Computed values

Formula; Space group; Method; Density of states at the Fermi energy [per eV per atom]
monoclinic Ca3Ga7Ir4; C2/m; r2SCAN meta-GGA; 0.39
monoclinic Ag3Ca2Pd; Cm; r2SCAN meta-GGA; 0.34
tetragonal Bi2SSc2Sr2; I4/mmm; r²SCAN+rVV10; 0.69
Ba2CuIn4Ga3; P-4m2; r2SCAN meta-GGA; 0.31
LaNi2Pt; R-3m; r2SCAN meta-GGA; 0.86
cubic Fe6InY12; Im-3; r2SCAN meta-GGA; 0.84
tetragonal Cu2In2NiPtZr2; P-4m2; r2SCAN meta-GGA; 0.35
trigonal BiMgO6Te; P-31c; r2SCAN meta-GGA; 0.25
tetragonal CaCr2P2; I4/mmm; r2SCAN meta-GGA; 0.43
La2FeGa10; I4/mmm; r2SCAN meta-GGA; 0.24
tetragonal Co9GdSi4; I4/mcm; r2SCAN meta-GGA; 0.36
cubic AuGaMg; F-43m; r2SCAN meta-GGA; 0.37
hexagonal GeInSr; P63/mmc; r2SCAN meta-GGA; 0.26
hexagonal Al3Sb3Zr10; P-62m; r2SCAN meta-GGA; 0.46
tetragonal HfNiP2; P4/nmm; r2SCAN meta-GGA; 0.30
tetragonal Pt5TaZn4; P4/mmm; r2SCAN meta-GGA; 0.29
monoclinic B2IrNi3; C2/m; r2SCAN meta-GGA; 0.40
hexagonal FrIrO3; P63/mmc; r2SCAN meta-GGA; 0.47
Y3Pd3Ga; C2/m; r2SCAN meta-GGA; 0.66
Ca8Mg2Ag; C2/m; r2SCAN meta-GGA; 1.12
monoclinic Ag3GaMgZn; P21/m; r2SCAN meta-GGA; 0.25
orthorhombic N4Pu2U; Pbam; r2SCAN meta-GGA; 0.78
rhombohedral Au4GaMg2Y; R-3m; r2SCAN meta-GGA; 0.34
cubic CoInNbRu; F-43m; r2SCAN meta-GGA; 0.42